Computed values

compound, space group, case, theory, result
CaSc5Pd6, Cmmm, -, r2SCAN meta-GGA, permittivity at 633 nm (ε1) -5.6; permittivity at 633 nm (ε2) 6.1
monoclinic LaFeGe2O7, "P2_1/c, No. 14", -, HSE06 hybrid DFT, electronic permittivity 3.71; refractive index 1.93; birefringence 0.102; reflectance below the gap 0.100; electronic polarisability 16.2 Å³ per formula unit
triclinic C19H14O2S3, "P-1, No. 2", -, r2SCAN+rVV10, energy above hull 200 meV/atom; cohesive energy 5.16 eV/atom; density 1.51 g/cm³
TiWZn, P4/nmm, -, r2SCAN meta-GGA, plasma frequency 2.41 eV; rms Fermi velocity 2.21 ×10⁵ m/s; resistivity times mean free path 21.6 ×10⁻¹⁶ Ω m²; lowest plasma frequency 1.38 eV; highest plasma frequency 2.79 eV; resistivity times mean free path along best axis 17.1 ×10⁻¹⁶ Ω m²
alpha-manganese(II) selenide, -, "(100) surface, MnSe termination above MnSe", r2SCAN meta-GGA, outer atoms move out from slab middle (Mn) -0.19 Å; outer atoms move out from slab middle (Se) 0.09 Å
tetragonal C12H16AgClN4O6, "P-42_1c, No. 114", -, r2SCAN+SOC, valence spin splitting 0.00 meV; conduction spin splitting 1 meV
orthorhombic TlSrRhF6, "Imma, No. 74", -, r2SCAN meta-GGA, energy above hull 41 meV/atom; cohesive energy 4.26 eV/atom; density 5.59 g/cm³; formation energy with spin-orbit coupling -2.619 eV/atom
triclinic SrCa2Si3O9, "P-1, No. 2", -, r2SCAN meta-GGA, theoretical band gap 5.4 eV
beta-MnO2, P42/mnm, "neutral Mn vacancy, Mn-rich", r2SCAN+U, change of net moment 3 μB
tetragonal Zr4Mo, "I4/m, No. 87", -, r2SCAN+rVV10, theoretical band gap 0.0 eV
orthorhombic GdPtAl2, "Cmcm, No. 63", -, r2SCAN meta-GGA, shear modulus 56 GPa; Young's modulus 141 GPa
monoclinic K2AuPO4, "P2_1/m, No. 11", -, r2SCAN meta-GGA, electron density of states mass 1.1 m_e; effective density of conduction states at 300 K 3e+19 per cm³; distance to the next conduction band 0.66 eV; hole mass 0.53 m_e; hole density of states mass 5.1 m_e; effective density of valence states at 300 K 2.9e+20 per cm³
Im-3m Na(110) on P42/mnm MgF2(110), -, -, r2SCAN+rVV10, shortest distance across 2.43 Å; interface dipole -0.386 eV
LaRh2Zn5, Immm, "Ga substituting for Zn (9-fold site), 1 in 20", HISS, density of states within about 0.4 eV of the Fermi level 0.376 states/eV per atom
orthorhombic Ti3Pd4In, "Pmma, No. 51", -, r2SCAN meta-GGA, "electrons per atom (filled shells, In 5p) 2.6; band centre from the Fermi level (filled shells, In 5p) -3.36 eV"
tetragonal ordered CdSe0.5S0.5, "I-42d, No. 122", "temperature: 300, bands: hse06, carriers: electrons, doping: 19", perturbation theory (r2SCAN), "electronic permittivity, as AMSET was given it 6.0"